Calculated properties

Cd2GeSe4 in I-4 by derived from HSE06, and from the study of doping limits (r2SCAN+rVV10, against HSE06's band edges) -> energy span from the hole-doping limit to the electron-doping limit 1.61 eV